DFT results

Compound & Space group & Method & Result \\
\hline
Co2B & I4/mcm & DFT-LDA & unit cell volume (12 atoms) 97.51 Å³ \\
hexagonal Sc3In & P63/mmc & BLYP & conventional cell volume 191.2 Å³; number of atoms in the cell 8 \\
tetragonal BeCu$_{2}$SiTe$_{4}$ & #82 & HSE06+D3 & unit cell volume (16 atoms) 382.1 Å³ \\
HfTi2Ta3N6 & Pmm2 & PET-OMAD-S (machine-learned potential) & volume of the conventional unit cell 123.3 Å³; number of formula units Z 1 \\